Simulation summary

Stillinger-Weber (force field) gives Zn4SeSTe2 (Fmm2) a unit-cell volume of 797.5 Å³, a number of formula units Z of 4 and a volume per atom of 24.92 Å³.

r²SCAN+rVV10 predicts that SrB<sub>2</sub>O<sub>5</sub>H<sub>2</sub> (P2<sub>1</sub>/c) has a unit-cell volume of 349.2 Å³ and a number of formula units Z of 4.

r²SCAN predicts that Zr<sub>3</sub>HfO<sub>8</sub> (C222) has a unit-cell volume (24 atoms) of 342.5 Å³.

HSE predicts that VNiO<sub>4</sub> (C2/m) has a unit-cell volume of 266.2 Å³ and a number of formula units Z of 4.

PET-OMAD-S (machine-learned potential) gives L12 LuAl3 (Pm-3m) a unit-cell volume of 71.74 Å³ and a number of formula units Z of 1.

r²SCAN+U predicts that BaFeBO4 (P31c) has a unit-cell volume of 187.6 Å³ and a number of atoms in the cell of 14.

AM05 gives VSi<sub>2</sub> (Fddd) a unit-cell volume of 297.0 Å³ and a number of formula units Z of 8.

r²SCAN predicts that Ga<sub>4</sub>AuRh<sub>5</sub> (P4/mmm) has a unit-cell volume of 139.9 Å³, a number of formula units Z of 1 and a volume per atom of 13.99 Å³.

r²SCAN predicts that Fe13Si2 (C2/m) has a unit-cell volume of 345.0 Å³ and a number of formula units Z of 2.

GGA-PBEsol predicts that HfIr2 (Fd-3m) has a unit-cell volume of 392.3 Å³ and a number of formula units Z of 8.

SevenNet-0+D3(BJ) (machine-learned potential) gives Cs2CdTe2 (Ibam) a unit-cell volume of 893.3 Å³ and a number of formula units Z of 4.

GGA-PBEsol gives Co3Ge (P63/mmc) a unit-cell volume of 86.94 Å³ and a number of formula units Z of 2.

GGA-PBE predicts that Re2Si (I4/mmm) has a unit-cell volume (6 atoms) of 82.44 Å³.

HSE gives B3 MgO a unit-cell volume (Z = 4) of 95.12 Å³ and a volume per atom of 11.89 Å³.

r²SCAN+rVV10 gives Sr2SiTe2S2 (P21/m) a unit-cell volume of 395.6 Å³, a number of atoms in the cell of 14 and a volume per atom of 28.26 Å³.

GGA-PBEsol gives NiMgO<sub>2</sub> (P-6m2) (remark: doubtful) a unit-cell volume of 41.75 Å³ and a number of atoms in the cell of 4.

SCAN+rVV10 gives InRhIrTi (I-4m2) a unit-cell volume of 121.8 Å³ and a number of formula units Z of 2.

r²SCAN gives Nb<sub>2</sub>YO<sub>6</sub> (Pmc2<sub>1</sub>) a unit-cell volume of 234.2 Å³ and a number of atoms in the cell of 18.

LDA gives Fe<sub>4</sub>Hf<sub>5</sub>Ge (P4/mmm) a unit-cell volume of 151.1 Å³ and a number of formula units Z of 1.

GGA-PBEsol predicts that Mo has a unit-cell volume (2 atoms) of 30.71 Å³.

r²SCAN gives Cu<sub>2</sub>TlKCl<sub>4</sub> (I222) a unit-cell volume (16 atoms) of 423.7 Å³.

PET-OMat-S (machine-learned potential) predicts that SnMg<sub>4</sub>Te<sub>4</sub>Se (Cm) has a unit-cell volume of 697.4 Å³ and a number of formula units Z of 2.

GGA-PBEsol predicts that Th<sub>2</sub>SiGeSe<sub>2</sub> (Immm) has a unit-cell volume of 276.7 Å³ and a number of formula units Z of 2.

MACE-MPA-0 (machine-learned potential) gives MoTiN<sub>2</sub> (P-3m1) a unit-cell volume of 39.66 Å³ and a number of formula units Z of 1.

PET-OMAD-S+D3(BJ) (machine-learned potential) gives BiSb5Te9 (Cm) a unit-cell volume (30 atoms) of 897.9 Å³ and a volume per atom of 29.93 Å³.

r²SCAN gives Au<sub>5</sub>Na<sub>3</sub>K<sub>2</sub>H<sub>15</sub> (C2/m) a unit-cell volume (100 atoms) of 1261 Å³.

r²SCAN+rVV10+SOC gives Zn<sub>3</sub>Hg<sub>2</sub>STe<sub>4</sub> (R3m) a unit-cell volume (hexagonal axes) of 860.7 Å³ and a number of formula units Z of 3.

GGA-PBE gives B1 InN a unit-cell volume (Z = 4) of 106.3 Å³.

r²SCAN predicts that GeSi<sub>2</sub> (I-4m2) has a unit-cell volume (Z = 4) of 250.7 Å³ and a volume per atom of 20.89 Å³.

HSE predicts that InZrHf (P6<sub>3</sub>/mmc) has a unit-cell volume (Z = 2) of 132.0 Å³.

r²SCAN gives Sn<sub>5</sub>SiC<sub>2</sub> (R3m) a unit-cell volume (hexagonal axes) of 546.2 Å³, a number of formula units Z of 3 and a volume per atom of 22.76 Å³.

PET-OMat-S (machine-learned potential) gives β-Ge<sub>3</sub>N<sub>4</sub> a unit-cell volume (14 atoms) of 177.8 Å³.